DFT results

crystal & space group & theory & result \\
\hline
Sr$_{3}$Y$_{2}$Sb$_{4}$ & R3c & r²SCAN & cell volume V (hexagonal axes) 5451 Å³; number of formula units Z 18; volume per atom 33.65 Å³ \\
Zn6Ga2AlBN8 & P1 & PET-OMAD-S+D3(BJ) (machine-learned potential) & unit cell volume (18 atoms) 232.7 Å³ \\